| Crystal | Symmetry | Method | Result |
|---|---|---|---|
| K2Mn2CrO6 | C2 | r²SCAN+U | energy above the hull (EAH) 22 meV per atom; mass density 3.95 g/cm3 |
| Ba4Nb2WO12 | R3m | r²SCAN | energy above the hull (EAH) 0.0 meV per atom; cohesion energy 6.42 eV per atom; mass density 6.78 g/cm3; ΔHf (incl. SOC) -3.102 eV per atom |